K3Al2As3 (P21/m); HSE06; calculated smallest direct gap 2.09 eV; calculated Eg (with SOC) 2.09 eV